RhIr2Al8 in Immm, orthorhombic / r2SCAN meta-GGA / λ at the reflectance dip: 510 nm / dip reflectance: 41 %
VFeCoSn in F-43m, cubic / r2SCAN meta-GGA / λ at the reflectance dip: 560 nm / dip reflectance: 51 %
SiBiP in Pc, monoclinic / r2SCAN+rVV10 / λ at the reflectance dip: 660 nm / dip reflectance: 29 %
Ho2ReC2 in Pnma, orthorhombic / r2SCAN meta-GGA / λ at the reflectance dip: 480 nm / dip reflectance: 40 %
Rh4Zn3Ga in P4/mmm, tetragonal / r2SCAN meta-GGA / λ at the reflectance dip: 610 nm / dip reflectance: 47 %
Ca3Zn2In in Cmmm / r2SCAN meta-GGA / λ at the reflectance dip: 630 nm / dip reflectance: 53 %
Ba3AlO in Pm-3m / r2SCAN+rVV10 / λ at the reflectance dip: 410 nm / dip reflectance: 27 %
HfZn2Ga5 in C2/m, monoclinic / r2SCAN meta-GGA / λ at the reflectance dip: 570 nm / dip reflectance: 66 %
Hf2Rh3Ir3 in Pmmm, orthorhombic / r2SCAN meta-GGA / λ at the reflectance dip: 490 nm / dip reflectance: 40 %
YRu4Sn6 in I-42m, tetragonal / r2SCAN meta-GGA / λ at the reflectance dip: 610 nm / dip reflectance: 43 %
Ba4Bi3O11 in Amm2, orthorhombic / r2SCAN meta-GGA / λ at the reflectance dip: 450 nm / dip reflectance: 12 %
Ra4AsBr4 in C2/m, monoclinic / r2SCAN+rVV10 / λ at the reflectance dip: 740 nm / dip reflectance: 6 %
ScHfFeCo in P4mm / r2SCAN meta-GGA / λ at the reflectance dip: 440 nm / dip reflectance: 46 %
NdAu2Al2 in P4/nmm, tetragonal / r2SCAN meta-GGA / λ at the reflectance dip: 400 nm / dip reflectance: 40 %
Zr3PdC in Cmcm, orthorhombic / r2SCAN meta-GGA / λ at the reflectance dip: 400 nm / dip reflectance: 36 %
TaZn in P4/mmm, tetragonal / r2SCAN meta-GGA / λ at the reflectance dip: 470 nm / dip reflectance: 44 %
Pr3Pt3Sb4 in I-43d, cubic / r2SCAN meta-GGA / λ at the reflectance dip: 450 nm / dip reflectance: 41 %
Mg3Pd2Cu in P4/mmm / r2SCAN meta-GGA / λ at the reflectance dip: 480 nm / dip reflectance: 59 %
Sc2Hf3TiN6 in C2/m, monoclinic / r2SCAN meta-GGA / λ at the reflectance dip: 390 nm / dip reflectance: 11 %
TbMgSn in I4/mmm, tetragonal / r2SCAN meta-GGA / λ at the reflectance dip: 460 nm / dip reflectance: 42 %
VMnRuAl in F-43m, cubic / r2SCAN meta-GGA / λ at the reflectance dip: 480 nm / dip reflectance: 49 %
Na3PtSb2 in Immm, orthorhombic / r2SCAN+rVV10 / λ at the reflectance dip: 420 nm / dip reflectance: 36 %
LaAuZn2Al in Imm2, orthorhombic / r2SCAN meta-GGA / λ at the reflectance dip: 420 nm / dip reflectance: 44 %
Zn3InSb3 in R-3 / r2SCAN+rVV10 / λ at the reflectance dip: 700 nm / dip reflectance: 45 %